Calculated properties

Formula, Space group, Case, Theory, Remark, Result, experiment
Li₂O₂, "R3m, #160", -, DFT (r2SCAN), -, calculated density 2.09 g/cm3; energy relative to competing phases 64 meV/atom; cohesive energy E_c 3.67 eV/atom, Li2O2 (P63/mmc): density 2.3 g/cm³
Sn₄Pt₂Ni, "C2/m, #12", -, DFT (r2SCAN), -, V/N 20.6 A^3/atom, -
InYLa₂O₆, "P2₁/c, #14", -, DFT (r2SCAN), -, ΔE_hull 13 meV/atom; cohesive energy E_c 6.42 eV/atom; calculated density 6.54 g/cm3, -
B2 AlRh, -, temp. 300 K, DFT (r2SCAN), -, cutoff frequency for 50% of the phonon heat transport 109 1/cm; cutoff frequency for 90% of the phonon heat transport 192 1/cm, -
Mg2AgGa9, P4/mmm, -, DFT (r2SCAN), -, absorptive part of the interband relative permittivity at 3 eV 8.4; absorptive part of the interband relative permittivity at 5 eV 2.1, -
amorphous Zn₀.₆B₀.₄O₁.₂/4H-SiC gate stack, -, -, r2SCAN with hybrid band edges, a learned potential made the glass; this method failed a lab check: barrier for electrons, conduction band discontinuity (Zn₀.₆B₀.₄O₁.₂ relative to 4H-SiC) 0.192 eV, -
C₁₀H₁₀N₂S₆Zn, "C2/c, #15", -, r2SCAN+rVV10 shifted to the HSE06 gap, -, refractive index at 589 nm at 15° to the c axis 1.84; refractive index n along [010] at λ = 589 nm 2.04; 589 nm refractive index along an indicatrix axis inclined at 38° to a 2.12, -
MgLi₃Na₃Br₈, "R3̄m, #166", -, r2SCAN+rVV10, -, effective mass of holes in the a–b plane 1.6 m_e; m_h* along c 6.8 m_e, -